Computed values

According to r2SCAN, BaNiSi2 (#59) has a bare Drude plasma energy of 3.76 eV, a lowest principal unscreened plasma frequency of 1.04 eV, an energy of the lowest-lying plasmon of 12.65 eV, a solar absorptance αs (opaque) of 53 %, a visible transmittance T_vis at a film thickness of 10 nm of 35 % and a hyperbolic spectral bandwidth Δ(ħω) of 0.60 eV.
According to HSE12s, HfNb2N (P4/nmm) has a computed Eg of 0.0 eV.